Calculated properties

SnTe2 in P42/nmc; rVV10 (remark: doubtful: it relaxed to a cell whose proportions differ from the given one's by over 8%); volume of the unit cell (Z = 2) 223.9 Å³
rhombohedral ferric oxyhydroxide in R3m; r2SCAN+U; volume of the unit cell (hexagonal axes, 12 atoms) 112.6 Å³
tetragonal intermetallic HfZrMo in I4mm; DFT (r2SCAN); volume of the unit cell (6 atoms) 121.0 Å³
orthorhombic intermetallic IrPd$_5$ in Cmmm; DFT (r2SCAN); volume of the unit cell 177.4 Å³; number of formula units Z 2; volume per atom 14.78 Å³
rhombohedral strontium cadmium selenide (Sr$_4$Cd$_3$Se$_7$) in R3; r2SCAN+rVV10; volume of the unit cell (hexagonal axes, Z = 3) 1142 Å³; volume per atom 27.18 Å³
Ti2TaGe2 in P4/mbm; DFT (r2SCAN); volume of the unit cell 160.1 Å³; number of formula units Z 2
rhombohedral sodium lead gallium bromide (NaPb$_2$GaBr$_6$) in R3; r2SCAN+rVV10; volume of the unit cell (hexagonal axes) 1017 Å³; number of formula units Z 3
NaReF6 in P42/mcm; DFT (r2SCAN); volume of the unit cell (Z = 2) 215.0 Å³
tetragonal lanthanum silver oxide (LaAgO) in P4/nmm; WC; volume of the unit cell (6 atoms) 122.8 Å³; volume per atom 20.47 Å³
BaCu2Al in P63/mmc; hybrid DFT (HSE06); volume of the unit cell (8 atoms) 188.5 Å³
orthorhombic intermetallic Pt$_2$InZn in Pmmm; DFT (r2SCAN); volume of the unit cell (Z = 1) 63.53 Å³
trigonal Al5 In1 N5 Sb1 in P3m1; DFT-PBEsol; volume of the unit cell (12 atoms) 160.5 Å³
orthorhombic intermetallic Mn$_{14}$FeGa in Amm2; DFT (r2SCAN) (remark: doubtful); volume of the unit cell (32 atoms) 447.1 Å³; volume per atom 13.97 Å³
cubic B3 Ga1 P4 in P$\bar{4}$3m; GFN1-xTB (tight binding); volume of the unit cell 117.0 Å³; number of atoms in the cell 8
monoclinic Cd15 O8 Rh1 Te8 in C2; DFT (r2SCAN); volume of the unit cell (64 atoms) 1506 Å³
trigonal S2 Se1 Te1 Zn4 in P3m1; DFT (r2SCAN); volume of the unit cell 360.1 Å³; number of formula units Z 2